DFT results

rhombohedral Hf₃RhS₆ [R-3]
functional: MACE-MPA-0 (machine-learned potential)
mean atomic volume: 20 Å³ per atom

monoclinic Au₂GaSi₂ [P2₁/m]
functional: r2SCAN
mean atomic volume: 19 Å³ per atom

KAuBr2 [R-3m]
functional: PET-OMat-S+D3(BJ) (machine-learned potential)
remark: doubtful: it relaxed to a cell whose proportions differ from the given one's by over 8%
mean atomic volume: 43 Å³ per atom

monoclinic Cu₂HgGeTe₂Se₂ [C2]
functional: HSE06+D3
mean atomic volume: 25 Å³ per atom